Simulation summary

beta-Zr₂N₂S was studied in r²SCAN, where its bulk elastic modulus equals 171 GPa.
tetragonal AuSn₅As₄ [I4/mmm, #139] was studied in r²SCAN, where its bulk elastic modulus equals 71 GPa.
Within HSE, Sr2Au [I4/mmm] is found to have a bulk elastic modulus of 22 GPa.
Within r²SCAN, BaCoSi2 [Pmmn] is found to have a bulk elastic modulus of 77 GPa.
Within r2SCAN+rVV10, hexagonal W₃MoTe₆Se₂ [P-6m2, #187] is found to have a bulk elastic modulus of 43 GPa.
Pd4PtBi [C2/m] was studied in r²SCAN, where its bulk elastic modulus equals 166 GPa.
monoclinic InGa₃AsN₃ [Pm, #6] was studied in PET-OMAD-S (machine-learned potential), where its bulk elastic modulus equals 121 GPa.
Within r2SCAN+U, PbTi2O5 [Pmmn] is found to have a bulk elastic modulus of 53 GPa.
hexagonal KTi₂Mo₇S₁₈ [P-6m2, #187] was studied in r²SCAN, where its bulk elastic modulus equals 26 GPa.
Within GGA-PBEsol, ScInAl2N4 [R-3m] is found to have a bulk elastic modulus of 223 GPa.
cubic CaCu₂In [Fm-3m, #225] was studied in r²SCAN, where its bulk elastic modulus equals 70 GPa.
Within r2SCAN+rVV10, pyrite-type CdS₂ is found to have a bulk elastic modulus of 71 GPa.